{"formula": "PtGeS", "sg": "Pca21", "xc": "HSE06 with spin–orbit coupling", "undoped conductivity over relaxation time (a, 900 K) [×10¹⁸ per Ω m s]": 0.0021, "undoped conductivity over relaxation time (b, 900 K) [×10¹⁸ per Ω m s]": 0.0022, "undoped conductivity over relaxation time (c, 900 K) [×10¹⁸ per Ω m s]": 0.0024}
{"formula": "O6 Pb1 Pd1 Se2", "sg": "C2/c", "case": "lattice fixed to that of BaPdSe₂O₆", "xc": "DFT-PBEsol", "calculated band gap [eV]": 1.4}